According to r2SCAN, Na2ZnSnS4 in I-42m has a unit cell volume of 396.5 Å³ and a number of atoms in the cell of 16. At the r2SCAN level, Ni2TiO4 in Cmmm shows a unit cell volume of 144.3 Å³, a number of atoms in the cell of 14 and a volume per atom of 10.31 Å³.